DFT results

Within r2SCAN, CaCuSi2 (P21/m) is found to have an average interband ε₂ between 800 and 2500 nm of 21.
orthorhombic ordered Cd$_{0.5}$Zn$_{0.5}$O (Cmc2$_{1}$) was studied in r2SCAN, where its elastic shear modulus equals 34.5 GPa, its Young modulus equals 95.5 GPa, its Poisson's coefficient ν equals 0.38, its D$_{calc}$ equals 6.75 g/cm³, its bulk modulus −V(∂P/∂V) equals 132 GPa and its universal anisotropy equals 2.0.
Within r2SCAN, YbTiSbO6 (P312) is found to have an E_above_hull of 33 meV per atom, an E$_{coh}$ per atom of 5.62 eV/atom, a D$_{calc}$ of 6.63 g/cm³ and a spin-orbit-corrected formation energy per atom of -2.711 eV/atom.
Within r2SCAN, orthorhombic LaRh$_{2}$Ga$_{3}$ (Cmcm) is found to have a real permittivity ε′ at 633 nm of -4.2 and an imaginary relative permittivity (2nk) at 633 nm of 15.
hexagonal ZrRhPt (P6$_{3}$/mmc) was studied in r2SCAN, where its n(Zr 4d) per atom summed over filled states equals 2.9, its normalized first moment of the occupied Zr 4d projected density of states about E$_{F}$ equals -3.27 eV, its n(Rh 4d) per atom summed over filled states equals 8.4, its normalized first moment of the occupied Rh 4d projected density of states about E$_{F}$ equals -2.71 eV, its n(Pt 5d) per atom summed over filled states equals 8.9 and its normalized first moment of the occupied Pt 5d projected density of states about E$_{F}$ equals -3.70 eV.
Within r2SCAN with HSE06 band edges, a native vanadium interstitial in monoclinic ScVO$_{2}$(SeO$_{3}$)$_{2}$ (P2$_{1}$/c) (in the growth limit that most favours this defect) is found to have a formation energy for E$_{F}$ in the middle of the band gap of 3.68 eV.
Within SevenNet-0 (machine-learned potential), orthorhombic TaNbMo (Imma) is found to have a lowest optical-branch frequency at the BZ center (negative for an imaginary mode) of 50.32 cm^-1.
orthorhombic Sm$_{3}$BiO$_{7}$ (Cmcm) was studied in HSE06 (remark: 4f levels left out), where its computed bandgap equals 2.7 eV.
Within HSE06 with r2SCAN's spin-orbit shift, the BiOBr/SnS$_{2}$ vdW heterojunction is found to have a computed E$_{g}$(SnS$_{2}$) of 2.457 eV and a computed E$_{g}$(BiOBr) of 3.083 eV.
Within r2SCAN, LaSc3S6 (P21/m) is found to have a K$_{0}$ of 82 GPa.
sodalite-type Li$_{4}$Ga$_{3}$Si$_{3}$O$_{12}$Cl was studied in r2SCAN, where its electronic contribution to the dielectric constant equals 2.52, its lattice contribution to the static dielectric constant equals 2.87, its index of refraction (n) equals 1.59, its birefringence equals 0.000, its sub-gap reflectivity R equals 0.051 and its electronic contribution to the polarizability equals 24.6 Å³ per formula unit.
Hole transport in tetragonal SrAg$_{2}$Si$_{2}$ (I4/mmm) was studied in r2SCAN + spin-orbit coupling (remark: The undoped crystal's own electrons and holes change the coefficient by 10 μV/K or more up to 10²⁰ per cm³ at 300 K, up to 10²¹ at 600 K and up to 10²¹ at 900 K, and the second set's often at heavier doping and lower temperature too. Those values hang on the overlap, and on giving electrons and holes the same relaxation time. r2SCAN can close a real gap), where its S (300 K, doping 1e+18 cm⁻³) equals 0 μV K⁻¹, its S (300 K, doping 1e+19 cm⁻³) equals 0 μV K⁻¹, its S (300 K, doping 1e+20 cm⁻³) equals 0 μV K⁻¹ and its S (300 K, doping 1e+21 cm⁻³) equals -1 μV K⁻¹.